Calculated properties

Ga3O3(AsO4) (space group R3m) | HSE06 | calculated energy band gap 4.6 eV
NbNi₉Cu₂ (space group P4/mmm) | r2SCAN + SOC | κ (magnetic hardness) 1.92 | upper limit of the energy product 17 kJ/m³ | net spin magnetization 0.29 T
Ba₃YMnS₆ (space group R3̄c) | r2SCAN+rVV10 | occupation n_5p per Ba atom 6.0 | barium 5p band centre (filled states only, Fermi level at zero) -12.68 eV | occupation n_4d per Y atom 1.8 | occupation n_3d per Mn atom 5.3 | manganese 3d band centre (filled states only, Fermi level at zero) -3.44 eV | occupation n_3p per S atom 5.1
Sr₄SbAsO (space group I4mm), Ni at the Sr position, site 4b at 0 0.5 0.16, in the growth that favours it most | r2SCAN+rVV10 with HSE06 band edges | formation energy at the VBM for charge state +2 3.13 eV | formation energy at the VBM for charge state 0 2.51 eV | formation energy at the VBM for charge state -1 3.01 eV | formation energy at the VBM for charge state -2 4.33 eV